SrCo(CO<sub>3</sub>)<sub>2</sub> [P-1], (10-2)-oriented surface, O termination above O and SrCoC<sub>2</sub>O<sub>2</sub>, from the bulk band edges / HSE06 / E<sub>vac</sub> − E<sub>VBM</sub> 6.51 eV
Mn<sub>2</sub>O(BO<sub>3</sub>) [P2<sub>1</sub>/c], (12-1)-oriented surface, O termination above O, O and 2 O, from the bulk band edges / HSE06 / E<sub>vac</sub> − E<sub>VBM</sub> 5.89 eV
minyulite (KAl<sub>2</sub>(PO<sub>4</sub>)<sub>2</sub>(OH)·4H<sub>2</sub>O), (100)-oriented surface, H termination above O, from the bulk band edges / HSE06 / E<sub>vac</sub> − E<sub>VBM</sub> 7.57 eV
SrNiRuO6 [C2], (021) surface, ending in O over Ni, from the bulk band edges / r²SCAN+U / E<sub>vac</sub> − E<sub>VBM</sub> 5.32 eV
BaLaAgTe<sub>2</sub>S [Cmcm], (011)-oriented surface, Ag termination above Te, from the bulk band edges / r²SCAN+rVV10 / E<sub>vac</sub> − E<sub>VBM</sub> 5.38 eV
BiSbTe<sub>3</sub> [Pmn2<sub>1</sub>], ultrathin sheet, thickness of 2 layers / HISS / E<sub>vac</sub> − E<sub>VBM</sub> 5.27 eV
Li<sub>2</sub>CeP<sub>2</sub> [P-3m1], (0001)-oriented surface, Li termination above P, from the bulk band edges / r2SCAN / E<sub>vac</sub> − E<sub>VBM</sub> 3.81 eV
BiRhS [P213], (110) surface, ending in S over Rh, from the bulk band edges / r2SCAN / E<sub>vac</sub> − E<sub>VBM</sub> 4.99 eV
BaSn<sub>5</sub>Te<sub>6</sub> [C2/m], (010)-oriented surface, 13.6 Å thin film / HSE06 / E<sub>vac</sub> − E<sub>VBM</sub> 5.06 eV
Rb4CaBr6 [R-3c], (10-11) surface, ending in Br over 2 Rb, from the bulk band edges / r²SCAN+rVV10 / E<sub>vac</sub> − E<sub>VBM</sub> 5.98 eV
BaPtF<sub>6</sub> [R-3m], (01-12)-oriented surface, F termination above 2 F, from the bulk band edges / r2SCAN / E<sub>vac</sub> − E<sub>VBM</sub> 8.08 eV
Cs<sub>2</sub>Au<sub>2</sub>SnS<sub>4</sub> [Fddd], (011)-oriented surface, Cs termination above S, from the bulk band edges / r²SCAN+rVV10 / E<sub>vac</sub> − E<sub>VBM</sub> 4.47 eV
BaMn<sub>2</sub>F<sub>6</sub> [P-31m], (11-20)-oriented surface, 2 F termination above F, from the bulk band edges / r²SCAN+U / E<sub>vac</sub> − E<sub>VBM</sub> 5.59 eV
TeF<sub>4</sub> [P2<sub>1</sub>2<sub>1</sub>2<sub>1</sub>], (102)-oriented surface, F termination above 2 F, F and Te<sub>2</sub>F<sub>3</sub>, from the bulk band edges / r²SCAN+rVV10 / E<sub>vac</sub> − E<sub>VBM</sub> 8.45 eV
ZrTe, ultrathin sheet / HSE06 (remark: doubtful) / E<sub>vac</sub> − E<sub>VBM</sub> 3.88 eV
Cs<sub>2</sub>GaReN<sub>4</sub> [I-4], (100)-oriented surface / r²SCAN+rVV10 / E<sub>vac</sub> − E<sub>VBM</sub> 3.08 eV
Ti<sub>2</sub>Pd<sub>2</sub>InBi [I-42d], (211)-oriented surface, Pd termination above TiBi and Pd, from the bulk band edges / HSE06 / E<sub>vac</sub> − E<sub>VBM</sub> 4.49 eV
Sr<sub>3</sub>GaP<sub>3</sub> [Cmce], (001)-oriented surface, Sr termination above 2 Sr, from the bulk band edges / r²SCAN+rVV10 / E<sub>vac</sub> − E<sub>VBM</sub> 3.42 eV
NaNiF3 [Pnma], (010) surface, ending in F over Ni, from the bulk band edges / HSE06 / E<sub>vac</sub> − E<sub>VBM</sub> 7.87 eV
SrNiO<sub>3</sub> [P6<sub>3</sub>mc], (11-20)-oriented surface, O termination above SrNiO, from the bulk band edges / r²SCAN+U / E<sub>vac</sub> − E<sub>VBM</sub> 6.43 eV
ordered Mg<sub>0.6</sub>Hg<sub>0.4</sub>Se [I-4m2], (001)-oriented surface, a half layer of Hg termination above Se and Mg, from the bulk band edges / HSE06 / E<sub>vac</sub> − E<sub>VBM</sub> 6.01 eV
MgPb<sub>2</sub>Sn<sub>2</sub>Se<sub>5</sub> [Imm2], (010)-oriented surface, 12.0 Å thin film / HSEsol / E<sub>vac</sub> − E<sub>VBM</sub> 4.55 eV
TbNbO4 [C2/c], (010) surface, ending in 2 O over Tb, from the bulk band edges / HSE06 (remark: 4f levels left out) / E<sub>vac</sub> − E<sub>VBM</sub> 8.40 eV
BaSrCaMgSi<sub>2</sub>O<sub>8</sub> [P3m1], (11-20)-oriented surface, 2 O termination above BaSrCaMgSi<sub>2</sub>O<sub>4</sub>, from the bulk band edges / HSE06 / E<sub>vac</sub> − E<sub>VBM</sub> 7.10 eV
cubic CaZrF6 [Fm-3m], (001) surface, 12.8 Å film / r²SCAN+D3(BJ)+SOC / E<sub>vac</sub> − E<sub>VBM</sub> 9.84 eV
ordered AgTe<sub>0.5</sub>S<sub>1.5</sub> [Cmc2<sub>1</sub>], (100)-oriented surface, S termination above Ag, from the bulk band edges / HSE06 / E<sub>vac</sub> − E<sub>VBM</sub> 6.08 eV
La<sub>3</sub>NbO<sub>7</sub> [Pnma], (010)-oriented surface, La termination above 2 O, from the bulk band edges / HSE06 / E<sub>vac</sub> − E<sub>VBM</sub> 3.84 eV
Ba<sub>3</sub>SrAl<sub>2</sub>Os<sub>2</sub>O<sub>12</sub> [Pn-3m], (100)-oriented surface / r2SCAN / E<sub>vac</sub> − E<sub>VBM</sub> 5.57 eV
MgZn3Se4 [I-42m], (102) surface, ending in MgZn3Se4 over MgZn3Se4, from the bulk band edges / r2SCAN / E<sub>vac</sub> − E<sub>VBM</sub> 6.12 eV
CuBe<sub>2</sub>GaS<sub>4</sub> [I-42m], (101)-oriented surface, a half layer of Cu termination above S, from the bulk band edges / HSE06 / E<sub>vac</sub> − E<sub>VBM</sub> 6.19 eV
CaMg4SnBi2 [R-3m], (10-14) surface / r2SCAN / E<sub>vac</sub> − E<sub>VBM</sub> 3.75 eV
orthorhombic KNbO<sub>3</sub>, (100)-oriented surface, a half layer of KO termination above NbO<sub>2</sub>, from the bulk band edges / HSE06 / E<sub>vac</sub> − E<sub>VBM</sub> 5.66 eV